DFT results

When AlGa4Sb2As3 (Cm) is calculated with DFT-HSE06 (remark: doubtful: it includes the strain energy of another functional's geometry), the alloy formation enthalpy from the Cm parent compounds Al₅Sb₂As₃ and Ga₅Sb₂As₃ is -2.398 meV per atom.